{"compound": "Ag3TeBr2Cl6", "space_group": "C2/m", "method": "r2SCAN+rVV10", "calculated Eg (with SOC) [eV]": 0.00}
{"compound": "Ba3Pt2Sn4", "space_group": "C2/m, No. 12", "method": "r2SCAN", "absorption cross section per unit volume of a small sphere in water from 400 to 700 nm [μm²/μm³]": 19, "absorption cross section per unit volume of a small sphere in water from 700 to 1350 nm [μm²/μm³]": 6.4}